DFT results

crystal & symmetry & theory & result \\
\hline
IrV$_{8}$ & I4/mmm & r2SCAN+SOC & volume of the conventional unit cell 238.2 Å³; number of formula units Z 2 \\
AgNi$_{4}$Pt$_{2}$Fe$_{5}$ & Pmm2 & DFT-PBEsol & volume of the conventional unit cell 145.5 Å³; number of atoms in the cell 12 \\
α2-trititanium aluminide & - & DFT-PBE & volume of the conventional unit cell 133.3 Å³; number of formula units Z 2; volume per atom 16.67 Å³ \\
Al$_{2}$CuPSe$_{2}$ & I-4m2 & DFT-HSE06 & volume of the conventional unit cell 257.2 Å³; number of atoms in the cell 12 \\